Calculated properties

HfMo2 [No. 194] was studied in r²SCAN, where its unit-cell volume equals 430.3 Å³ and its number of atoms in the cell equals 24. HfZr2N3 [No. 139] was studied in LDA, where its unit-cell volume equals 136.4 Å³ and its number of atoms in the cell equals 12. Within r²SCAN, SrNiSbH [Pnma] is found to have a unit-cell volume of 298.1 Å³, a number of atoms in the cell of 16 and a volume per atom of 18.63 Å³. Within r²SCAN, Nb3B2As [No. 194] is found to have a unit-cell volume (12 atoms) of 168.0 Å³ and a volume per atom of 14.00 Å³. Within MACE-MPA-0 (machine-learned potential), HfNbS4 [No. 115] is found to have a unit-cell volume of 117.3 Å³ and a number of formula units Z of 1. Within GGA-PBEsol, Sc3Ru2Ni [No. 123] is found to have a unit-cell volume of 93.94 Å³ and a number of formula units Z of 1. Within GGA-PBE, TiVO3 [R3c] is found to have a unit-cell volume (hexagonal axes, Z = 6) of 309.7 Å³ and a volume per atom of 10.32 Å³. rock-salt calcium selenide was studied in LDA, where its unit-cell volume (Z = 4) equals 195.4 Å³. SiZrO4 [I-4m2] was studied in GGA-PBE, where its unit-cell volume (Z = 2) equals 140.3 Å³ and its volume per atom equals 11.69 Å³. Within r²SCAN, Sc3AuC [P-6] is found to have a unit-cell volume of 174.1 Å³ and a number of formula units Z of 2. Within GGA-PBEsol, CaPtBN [No. 129] is found to have a unit-cell volume (8 atoms) of 106.9 Å³. Sn3Ge4C3 [No. 8] was studied in SG4, where its unit-cell volume equals 349.9 Å³ and its number of formula units Z equals 2. Within GGA-PBEsol, Ba2STe [No. 123] is found to have a unit-cell volume of 149.5 Å³, a number of atoms in the cell of 4 and a volume per atom of 37.38 Å³. trigonal barium disilicide was studied in HISS, where its unit-cell volume equals 76.00 Å³ and its number of formula units Z equals 1. Within revPBE+D3, B2 MgAg [Pm-3m] is found to have a unit-cell volume of 34.06 Å³ and a number of atoms in the cell of 2. KRbZrCl4Br2 [No. 82] was studied in GGA-PBEsol, where its unit-cell volume (18 atoms) equals 541.7 Å³ and its volume per atom equals 30.10 Å³.